- monoclinic Li3AlS3 in Cc, no. 9: r2SCAN+rVV10 total spin moment 0.00 μB per formula unit
- BaFe2Sb2 in I4/mmm: PBEsol+SOC (remark: not the ground state) total spin moment 4.23 μB per formula unit
- monoclinic MnSn2F6 in C2/c, no. 15: r2SCAN+U total spin moment 0.00 μB per formula unit
- monoclinic AuInMoS4 in P2_1/c, no. 14: r2SCAN+rVV10 total spin moment 0.00 μB per formula unit
- orthorhombic Ca2ZnSn2O7 in Cmc2_1, no. 36: r2SCAN+rVV10 total spin moment 0.00 μB per formula unit
- trigonal Y2Co4In3 in P-3m1, no. 164: PBEsol (remark: another spin order may be lower) total spin moment 3.06 μB per formula unit
- rhombohedral Li2MoCl6 in R-3, no. 148: r2SCAN+U+rVV10 total spin moment 2.00 μB per formula unit
- SrIr2Zn in R-3m: r²SCAN total spin moment 0.19 μB per formula unit
- rock-salt YP in Fm-3m, no. 225: r2SCAN+rVV10 total spin moment 0.00 μB per formula unit
- LiRh3Ni2O8 in Cm: PBE+U total spin moment 0.01 μB per formula unit
- Hf2NbFe in P-3m1: r²SCAN (remark: the magnetic order is undecided) total spin moment 1.7 μB per formula unit
- monoclinic Cs2ThPuS4 in P2/m, no. 10: r2SCAN+rVV10 total spin moment 0.00 μB per formula unit
- orthorhombic Rb3Ag2GaS4 in Pna2_1, no. 33: r2SCAN+rVV10 total spin moment 0.00 μB per formula unit
- hexagonal YMgCu in P-62m, no. 189: r²SCAN total spin moment 0.00 μB per formula unit
- MgWO4 in P-1: r2SCAN+U total spin moment 0.00 μB per formula unit
- cubic SnGe7 in P-43m, no. 215: r2SCAN+rVV10 total spin moment 0.00 μB per formula unit
- tetragonal Ga2GeS in I-42d, no. 122: r2SCANh total spin moment 0.00 μB per formula unit
- triclinic Si2Bi2Se in P-1, no. 2: r2SCAN+rVV10 total spin moment 0.00 μB per formula unit
- tetragonal TiCo2Ge in I4/mmm, no. 139: PBEsol (remark: another spin order may be lower) total spin moment 1.98 μB per formula unit
- monoclinic CrRh2Te4 in C2/m, no. 12: PBEsol+SOC (remark: other calculations of this phase find no net moment) total spin moment 3.12 μB per formula unit
- CaMgCu2Al2 in Cmmm: PBEsol total spin moment 0.00 μB per formula unit
- tetragonal CsNaRh4As4 in P4/mmm, no. 123: r²SCAN total spin moment 0.00 μB per formula unit
- Sn2MnTe4 in R-3m: rev-vdW-DF2 (remark: other calculations of this phase find no net moment) total spin moment 3.51 μB per formula unit
- rhombohedral Ba4HfRu3O12 in R-3m, no. 166: r²SCAN (remark: other calculations of this phase find no net moment) total spin moment 4.0 μB per formula unit
- triclinic Rb3K5Nb8N16 in P1, no. 1: r²SCAN total spin moment 0.00 μB per formula unit
- tetragonal RhIrP in P4_2/mmc, no. 131: r²SCAN total spin moment 0.00 μB per formula unit
- triclinic C5H4O3N2S2 in P-1, no. 2: r2SCAN+rVV10 total spin moment 0.00 μB per formula unit
- tetragonal SiSe4 in P-4, no. 81: r2SCAN+rVV10 total spin moment 0.00 μB per formula unit
- monoclinic Eu2AlTaO6 in C2/m, no. 12: PBE total spin moment 14.0 μB per formula unit
- K2PdRuO6 in Imma: r²SCAN total spin moment 0.00 μB per formula unit
- tetragonal Co2NiPd11Sb2 in I4/mmm, no. 139: r²SCAN (remark: another spin order may be lower) total spin moment 7.51 μB per formula unit
- hexagonal In2Ga4O9 in P6_3/mcm, no. 193: r²SCAN total spin moment 0.00 μB per formula unit